the study of a defect in DD-RSH-CAM (with r2SCAN's lattice and size correction) predicts that an interstitial vanadium atom in Cd₂GeSiP₄ [I4̄, no. 82] has an E_C − E_D (DD-RSH-CAM) of 0.26 eV and a DD-RSH-CAM depth of the defect's deepest level from the nearer band edge of 0.92 eV.
a hydrogen-like model (on r2SCAN+rVV10's band mass) gives the I vacancy (VI) in Li₄Al₂SbTe₂I₃ [P4̄m2, no. 115] (remark: a hydrogen-like estimate) an E_C − E_D (DD-RSH-CAM) of 0.11 eV and an energy distance from the anion vacancy's deepest charge transition level to the closer band edge with the DD-RSH-CAM hybrid functional of 0.11 eV.